With r2SCAN with HSE06 band edges, we obtain for Zn vacancy in Cu2ZnSiTe3S in Cm (in the growth that favours it most) (remark: further charges may be stable) an E_form at the VBM (q = -1) of 1.24 eV and an E_form at the VBM (q = -2) of 1.39 eV.

Calculations on H_O in cubic Sc2O3 in Ia-3, no. 206 (in the growth environment that most promotes this defect) with r2SCAN with HSE06 band edges yield an E_form at the VBM (q = +1) of -3.95 eV, an E_form at the VBM (q = 0) of 0.97 eV and an E_form at the VBM (q = -1) of 6.17 eV.

Calculations on Ga_Al in GaAl2N3 in Cm, no. 8 (2a site (0.39, 0, 0.28), most favorable growth conditions for the defect) with r2SCAN with HSE06 band edges yield an E_form at the VBM (q = 0) of 0.05 eV.

Calculations on Mo_i in zinc-blende CdS in F-43m, no. 216 (in the growth environment that most promotes this defect) with r2SCAN with HSE06 band edges (remark: further charges may be stable) yield an E_form at the VBM (q = +1) of 2.27 eV.